DFT results

With DFT-r2SCAN, we obtain for Co₂TiAl (P4/mmm, no. 123) a calculated density of 6.514 g/cc, an avg. NN distance rNN of 2.517 Å, a lattice parameter along the a axis of 4.102 Å, a c-axis length of 2.920 Å and an average Ti-site bond length (8 nearest neighbors) of 2.517 Å.
Calculations on amorphous Al51Si49 oxynitride with 43% N with r2SCAN+rVV10 (remark: a learned potential made the glass) yield a mass density (ρ) of 2.92 g/cc.
Calculations on Pb₀.₄₅Nb₀.₂₇Zr₀.₂Bi₀.₀₈O₁.₆₄₅ glass with r2SCAN+rVV10 (remark: a learned potential made the glass; the cells have voids) yield a mass density (ρ) of 6.62 g/cc.
With r2SCAN+rVV10, we obtain for amorphous Si52Al48 oxide (remark: a learned potential made the glass) a mass density (ρ) of 2.583 g/cc, a Young's modulus of elasticity of 82.257 GPa, a mean cationic coordination number ⟨CN⟩ of 4.191, an average nearest-neighbor bond length of 1.711 Å and an energy of formation ΔEf of -3.036 eV per atom.
With DFT-r2SCAN, we obtain for La₂ScZrN₄ (P-3m1, no. 164) a calculated density of 6.75 g/cc, a ΔE vs. competing phases of 88 meV/atom, a cohesive energy (E_coh) of 6.32 eV per atom and a density of states at the Fermi level of 0.23 per eV per atom.
Calculations on amorphous Si72Li28 oxide with r2SCAN+rVV10 (remark: a learned potential made the glass) yield a mass density (ρ) of 2.26 g/cc.
With r2SCAN+rVV10, we obtain for Ge₀.₃₆Te₀.₁₉Se₀.₄₅ glass (remark: a learned potential made the glass) a mass density (ρ) of 4.699 g/cc, a Young's modulus of elasticity of 20.768 GPa, an average coordination number of 2.730, an average nearest-neighbor bond length of 2.471 Å and an energy of formation ΔEf of -0.121 eV per atom.
With DFT-PBEsol, we obtain for MgSn₂PbTe₄ (P2/m, no. 10) a calculated density of 6.655 g/cc, an avg. NN distance rNN of 3.082 Å, a lattice parameter along the a axis of 7.623 Å, a cell length b of 4.428 Å, a c-axis length of 7.680 Å and a conventional unit cell angle β of 109.5 °.